r²SCAN with HSE06 band edges predicts that Cl on O's site in SrO2 (C2/c) has a number of unpaired electrons in the +1 charge state of 0.00, a number of unpaired electrons in the 0 charge state of 1 and a number of unpaired electrons in the -1 charge state of 0.00.

r²SCAN with HSE06 band edges predicts that Mo on the vanadium site in apatite-type strontium vanadate fluoride has a number of unpaired electrons in the +1 charge state of 0.00, a number of unpaired electrons in the 0 charge state of 1 and a number of unpaired electrons in the -1 charge state of 0.00.

r²SCAN with HSE06 band edges gives interstitial O in La3InO6 (Cmc21) a number of unpaired electrons in the +2 charge state of 0.00, a number of unpaired electrons in the +1 charge state of 1, a number of unpaired electrons in the 0 charge state of 0.00 and a number of unpaired electrons in the -2 charge state of 0.00.

r²SCAN with HSE06 band edges predicts that antisite Ga on the Sr sublattice in SrGa<sub>2</sub>O<sub>4</sub> (strontium gallate) (P2<sub>1</sub>/c) (reduced coordinates (0.46, 0.74, 0.15), position 4e) has a number of unpaired electrons in the +1 charge state of 0.00, a number of unpaired electrons in the 0 charge state of 1 and a number of unpaired electrons in the -1 charge state of 0.00.

r²SCAN with HSE06 band edges gives Hf vacancy in Hf2(CN2)N2 (P-3m1) a number of unpaired electrons in the +4 charge state of 0.00, a number of unpaired electrons in the +2 charge state of 0.00, a number of unpaired electrons in the -2 charge state of 0.00, a number of unpaired electrons in the -3 charge state of 1 and a number of unpaired electrons in the -4 charge state of 0.00.

r²SCAN with HSE06 band edges gives the Al vacancy in Ag<sub>2</sub>Al<sub>2</sub>SeS<sub>3</sub> (C2) a number of unpaired electrons in the +3 charge state of 0.00, a number of unpaired electrons in the +2 charge state of 1, a number of unpaired electrons in the +1 charge state of 0.00, a number of unpaired electrons in the 0 charge state of 1, a number of unpaired electrons in the -2 charge state of 1 and a number of unpaired electrons in the -3 charge state of 0.00.

r²SCAN with HSE06 band edges predicts that the H vacancy in Rb<sub>4</sub>Mg<sub>3</sub>H<sub>10</sub> (Cmce) (Wyck. 8f, x/a = 0, y/b = 0.24, z/c = 0.36) has a number of unpaired electrons in the +1 charge state of 0.00, a number of unpaired electrons in the 0 charge state of 1 and a number of unpaired electrons in the -1 charge state of 0.00.

r²SCAN with HSE06 band edges gives Li on the Zn site in defect chalcopyrite zinc aluminum selenide (remark: further charges may be stable) a number of unpaired electrons in the 0 charge state of 1 and a number of unpaired electrons in the -1 charge state of 0.00.

r²SCAN+rVV10 with HSE06 band edges gives As on Se's site in rock-salt CaSe (Fm-3m) a number of unpaired electrons in the +1 charge state of 2, a number of unpaired electrons in the 0 charge state of 1 and a number of unpaired electrons in the -1 charge state of 0.00.

r²SCAN with HSE06 band edges gives the Li vacancy in Li<sub>2</sub>ZnSnSe<sub>4</sub> (Pc) (2a (0.25, 0.34, 0.76)) (remark: further charges may be stable) a number of unpaired electrons in the 0 charge state of 1 and a number of unpaired electrons in the -1 charge state of 0.00.

r²SCAN+rVV10 with HSE06 band edges gives the S self-interstitial in HgCd<sub>2</sub>S<sub>3</sub> (Cmc2<sub>1</sub>) a number of unpaired electrons in the +2 charge state of 0.00, a number of unpaired electrons in the +1 charge state of 1 and a number of unpaired electrons in the 0 charge state of 0.00.

r²SCAN with HSE06 band edges gives Nb on Cu's site in CuNbS3 (Pnma) (remark: further charges may be stable) a number of unpaired electrons in the +3 charge state of 1, a number of unpaired electrons in the +1 charge state of 1 and a number of unpaired electrons in the 0 charge state of 0.00.

r²SCAN with HSE06 band edges predicts that In on the Cd site in CdBe<sub>2</sub>Se<sub>3</sub> (Fdd2) has a number of unpaired electrons in the +1 charge state of 0.00, a number of unpaired electrons in the 0 charge state of 1 and a number of unpaired electrons in the -1 charge state of 0.00.

r²SCAN with HSE06 band edges predicts that interstitial O in Mg2GeO4 (Pnma) has a number of unpaired electrons in the +2 charge state of 0.00, a number of unpaired electrons in the +1 charge state of 1, a number of unpaired electrons in the 0 charge state of 0.00 and a number of unpaired electrons in the -2 charge state of 0.00.

r²SCAN with HSE06 band edges gives Ce on the Cd site in CdGa<sub>4</sub>As<sub>4</sub>S (R3m) (remark: further charges may be stable) a number of unpaired electrons in the +1 charge state of 1.

r²SCAN with HSE06 band edges gives Mg on Ga's site in Zn3InGaO6 (R3m) (remark: further charges may be stable) a number of unpaired electrons in the 0 charge state of 1 and a number of unpaired electrons in the -1 charge state of 0.00.

r²SCAN with HSE06 band edges predicts that Pt vacancy in Zr2Pt2GaSb (I-42d) has a number of unpaired electrons in the 0 charge state of 0.00 and a number of unpaired electrons in the -1 charge state of 1.

r²SCAN with HSE06 band edges predicts that Al on Ti's site in TiSn9O20 (C2/m) (remark: further charges may be stable) has a number of unpaired electrons in the 0 charge state of 1 and a number of unpaired electrons in the -1 charge state of 0.00.

r²SCAN with HSE06 band edges gives N on the O site in La<sub>2</sub>MgPtO<sub>6</sub> (P2<sub>1</sub>/c) (reduced coordinates (0.26, 0.71, 0.04), position 4e) a number of unpaired electrons in the +1 charge state of 2, a number of unpaired electrons in the 0 charge state of 1 and a number of unpaired electrons in the -1 charge state of 0.00.

r²SCAN with HSE06 band edges gives the O self-interstitial in CsNaTiO<sub>3</sub> (Cmcm) a number of unpaired electrons in the +1 charge state of 1, a number of unpaired electrons in the 0 charge state of 0.00, a number of unpaired electrons in the -1 charge state of 1 and a number of unpaired electrons in the -2 charge state of 0.00.

r²SCAN with HSE06 band edges gives Cl on S's site in Cu3PS4 (Pmn21) (site 4b at 0.24 0.67 0.62) (remark: further charges may be stable) a number of unpaired electrons in the 0 charge state of 1 and a number of unpaired electrons in the -1 charge state of 0.00.

r²SCAN with HSE06 band edges predicts that S on the Cl site in CuAlCl<sub>4</sub> (cuprous tetrachloroaluminate) (P-42c) (remark: further charges may be stable) has a number of unpaired electrons in the 0 charge state of 1 and a number of unpaired electrons in the -1 charge state of 0.00.

r²SCAN with HSE06 band edges predicts that Si on the Ga site in Sc<sub>3</sub>Ga<sub>5</sub>O<sub>12</sub> (Ia-3d) (24d site (0.38, 0, 0.25)) (remark: further charges may be stable) has a number of unpaired electrons in the +1 charge state of 0.00 and a number of unpaired electrons in the 0 charge state of 1.

r²SCAN+rVV10 with HSE06 band edges predicts that the Sn vacancy in MgSnAsP (I2<sub>1</sub>2<sub>1</sub>2<sub>1</sub>) (remark: further charges may be stable) has a number of unpaired electrons in the +2 charge state of 0.00, a number of unpaired electrons in the +1 charge state of 1 and a number of unpaired electrons in the 0 charge state of 0.00.